{"compound": "K6Pd3Br4Cl8", "space_group": "Amm2, no. 38", "method": "r2SCAN+rVV10", "unit cell volume (Z = 2) [Å³]": 1232}